formula  symmetry  system  theory  remark  result  measured
Hf-Ni compound HfNi3  R-3m  -  r²SCAN+SOC  The undoped crystal's own electrons and holes change the coefficient by 10 μV/K or more up to 10²¹ per cm³ at 300 K, up to 10²¹ at 600 K and up to 10²¹ at 900 K, and the second set's often at heavier doping and lower temperature too. Those values, of which some even have their sign reversed, hang on the overlap, and on giving electrons and holes the same relaxation time. HSE06 gives these bands no gap  Seebeck coefficient at zero doping and T = 300 K -18 uV/K; Seebeck coefficient at zero doping and T = 600 K -14 uV/K; Seebeck coefficient at zero doping and T = 900 K -5 uV/K  -
Sr3UO6  P21/c  -  DFT-r2SCAN  -  K/μ 2.25; longitudinal sound velocity vL 5.14 km/s; transverse wave speed cT 2.71 km/s; average sound velocity 3.03 km/s; Debye temperature TD 357 K; minimum lattice contribution to the thermal conductivity 0.92 W/m-K  -
Cs2RbSn2Br7 (cesium rubidium tin bromide)  I4/mmm  -  r²SCAN+rVV10  -  5p orbital population per Cs atom (occupied states) 6.0; occupied Cs 5p band center relative to the valence band maximum -9.12 eV; 4p orbital population per Rb atom (occupied states) 6.0; occupied Rb 4p band center relative to the valence band maximum -12.07 eV; 5s orbital population per Sn atom (occupied states) 1.9; occupied Sn 5s band center relative to the valence band maximum -6.11 eV  -
Rb2Pt3S4  Fmmm  (110) surface, 11.0 Å film  r²SCAN+rVV10  -  work function φ 4.17 eV  -
ordered NaI0.8Cl0.2  I4/mmm  -  r²SCAN+rVV10  -  E_above_hull 29 meV atom⁻¹; E_coh per atom 2.86 eV/atom; D_calc 3.55 g cm⁻³; formation enthalpy with spin-orbit coupling -1.566 eV/atom  -
Cu2AgC3N3S3  Cm  -  DFT-HSE06  -  calculated energy gap 3.31 eV  -
eta-AuSn4  Ccce  -  mBEEF  -  E_f -0.08 eV/atom  AuSn4 (η, PtSn4 type, Aea2): formation enthalpy -39.5 kJ/mol
YPt2/SiGe(110) metal-semiconductor junction  -  -  r²SCAN with HSE06 band edges  this method failed its lab check  Ec − EF at the interface 0.58 eV; EF − Ev at the interface 0.45 eV  -
Sc2MgZr  P4/mmm  (100) surface, ending in 2 Sc over MgZr and, on the other side, ending in MgZr over 2 Sc  DFT-r2SCAN  -  average surface formation energy 1.39 J/m²; isotropic part of the mean tensile surface stress 1.3 N/m  -
cubic BaSnO3(100) slab  Pm-3m  BaO-terminated, with SnO2 beneath, from the bulk band edges  DFT-HSE06  -  CBM depth below vacuum 2.24 eV  BaSnO3 (Pm-3m): surface electron affinity 3.91 eV
glassy In2O3-SnO2-Ga2O3 (molar ratio 65.8:29.1:5.1)  -  -  r²SCAN+rVV10  a learned potential made the glass  high-frequency dielectric constant 4.45; static relative permittivity 17.8  -
K4OBrCl  Cmcm  -  r²SCAN+rVV10  -  minimum K–O interatomic distance 2.52 angstrom; minimum K–Cl interatomic distance 3.19 angstrom; minimum K–Br interatomic distance 3.23 angstrom  -